Calculated properties

orthorhombic InAl3AsBi3 (Amm2, orthorhombic) was studied in MACE-MPA-0 (machine-learned potential), where its volume of the unit cell equals 512.9 Å³ and its number of formula units Z equals 2. Within DFT-r2SCAN, NiPd2Ag (P4/mmm) is found to have a volume of the unit cell (Z = 1) of 58.00 Å³. Within DFT-r2SCAN, tetragonal Ti2RhCu2Ge2Si2 (P4mm, tetragonal) is found to have a volume of the unit cell (Z = 1) of 129.9 Å³. hexagonal La2Ac (P6/mmm, hexagonal) was studied in DFT-PBE, where its volume of the unit cell (Z = 1) equals 118.6 Å³ and its volume per atom equals 39.52 Å³. Within DFT (LDA), trigonal Ti2Os (P-3m1, trigonal) (remark: doubtful) is found to have a volume of the unit cell (6 atoms) of 86.84 Å³. Within r²SCAN+rVV10, Na3HF2 (P-3m1) is found to have a volume of the unit cell of 73.38 Å³ and a number of atoms in the cell of 6. Within DFT-PBEsol, tetragonal La2Lu2SiGeO (I4mm, tetragonal) is found to have a volume of the unit cell (Z = 2) of 314.1 Å³ and a volume per atom of 22.44 Å³. Within DFT-HSE06, orthorhombic SrTa2O6 (Pnma, orthorhombic) is found to have a volume of the unit cell (36 atoms) of 474.1 Å³. Within DFT-PBE, rhombohedral ordered CdS0.75Se0.25 (R3m, rhombohedral) is found to have a volume of the unit cell (hexagonal axes) of 647.7 Å³, a number of atoms in the cell of 24 and a volume per atom of 26.99 Å³. InNbF8 (P1) was studied in r²SCAN+rVV10, where its volume of the unit cell (Z = 2) equals 292.8 Å³. Within DFT-PBEsol, monoclinic SnGe5S6 (P2/m, monoclinic) is found to have a volume of the unit cell of 237.6 Å³ and a number of atoms in the cell of 12. Within DFT-PBEsol, antifluorite K2O (Fm-3m, cubic) is found to have a volume of the unit cell (12 atoms) of 254.0 Å³. monoclinic La4PSe2S (P2/m, monoclinic) was studied in r²SCAN+rVV10, where its volume of the unit cell equals 218.2 Å³ and its number of atoms in the cell equals 8. SnO2 (P6322) was studied in DFT-PBE, where its volume of the unit cell equals 298.7 Å³ and its number of atoms in the cell equals 12. Within SevenNet-l3i5 (machine-learned potential), monoclinic Ba2AgGa2O6 (C2/m, monoclinic) is found to have a volume of the unit cell of 406.9 Å³ and a number of formula units Z of 2. Within MACE-MPA-0 (machine-learned potential), B2 NiAl (Pm-3m) is found to have a volume of the unit cell of 24.00 Å³, a number of formula units Z of 1 and a volume per atom of 12.00 Å³. orthorhombic Hf8Co3Cu (C222, orthorhombic) was studied in DFT-r2SCAN, where its volume of the unit cell (Z = 2) equals 428.6 Å³ and its volume per atom equals 17.86 Å³. LaCuSi (P63/mmc) was studied in DFT-PBEsol, where its volume of the unit cell equals 124.3 Å³ and its number of atoms in the cell equals 6. monoclinic LiMg2Al2NbSi2O12 (P2_1, monoclinic) was studied in DFT-r2SCAN, where its volume of the unit cell (40 atoms) equals 442.0 Å³ and its volume per atom equals 11.05 Å³. RhIr7 (Fm-3m) was studied in DFT-r2SCAN, where its volume of the unit cell equals 452.8 Å³, its number of formula units Z equals 4 and its volume per atom equals 14.15 Å³. triclinic In3Ga2Al5Sb8As2 (P1, triclinic) was studied in DFT-r2SCAN, where its volume of the unit cell equals 589.2 Å³ and its number of atoms in the cell equals 20. Within DFT-r2SCAN, Cd4STe3 (P-43m) is found to have a volume of the unit cell of 260.7 Å³, a number of formula units Z of 1 and a volume per atom of 32.59 Å³. Ba2MgBi2 (Cmc21) was studied in DFT-r2SCAN, where its volume of the unit cell equals 812.2 Å³ and its number of atoms in the cell equals 20. tetragonal PaP2 (P4/nmm, tetragonal) was studied in DFT-r2SCAN, where its volume of the unit cell equals 117.4 Å³ and its number of atoms in the cell equals 6.